First-principles data

SrAlSiN3 (P21); r²SCAN+U ΔSCF, scaled to measurement; E_abs(Ce³⁺, lowest 4f→5d) 2.89 eV; Ce³⁺ 5d–4f emission energy 2.53 eV